Calculated properties

formula & space group & theory & result \\
\hline
Pb6STe2Se3 & C2/m & GFN1-xTB (tight binding) & unit cell volume (24 atoms) 641.2 Å³ \\
CaSi2 & I41/amd & r2SCAN+rVV10 & unit cell volume 243.8 Å³; number of atoms in the cell 12 \\
Zr-Pt-Ni compound Zr$_3$Pt$_2$Ni & P2$_1$/m, no. 11 & r2SCAN+rVV10 & unit cell volume (Z = 2) 217.8 Å³ \\
ZrW2S8 & P-3m1 & r2SCAN+D3(BJ) & unit cell volume (Z = 1) 279.6 Å³; volume per atom 25.41 Å³ \\